First-principles data

Within DFT-r2SCAN, CuCoMn4S8 (F-43m) is found to have a lightness (L*) of 64, a CIE 1976 a* coordinate of -2, a yellowness (b*) of -3 and a CIELAB chroma of 4.
Within DFT-r2SCAN, LaAu2AlSn (P4/nmm, #129) is found to have a lightness (L*) of 77, a CIE 1976 a* coordinate of -3, a yellowness (b*) of 1 and a CIELAB chroma of 3.
Sc3AuZn8 (R3m, #160) was studied in DFT-r2SCAN, where its lightness (L*) equals 80, its CIE 1976 a* coordinate equals 4, its yellowness (b*) equals 4 and its CIELAB chroma equals 6.
Within DFT-r2SCAN, ScPd2Si (Pnma, #62) is found to have a lightness (L*) of 76, a CIE 1976 a* coordinate of 2, a yellowness (b*) of 5 and a CIELAB chroma of 5.
TiFe2Rh (F-43m, #216) was studied in DFT-r2SCAN, where its lightness (L*) equals 80, its CIE 1976 a* coordinate equals 2, its yellowness (b*) equals 1 and its CIELAB chroma equals 2.
Within DFT-r2SCAN, TaNi2Cu (I4/mmm, #139) is found to have a lightness (L*) of 79, a CIE 1976 a* coordinate of 1, a yellowness (b*) of 4 and a CIELAB chroma of 4.
Within DFT-r2SCAN, Y6AlS4 (Cmcm, #63) is found to have a lightness (L*) of 76, a CIE 1976 a* coordinate of 0.00, a yellowness (b*) of 16 and a CIELAB chroma of 16.
Within DFT-r2SCAN, RuRhGa2 (Fm-3m) is found to have a lightness (L*) of 71, a CIE 1976 a* coordinate of 0.00, a yellowness (b*) of -7 and a CIELAB chroma of 7.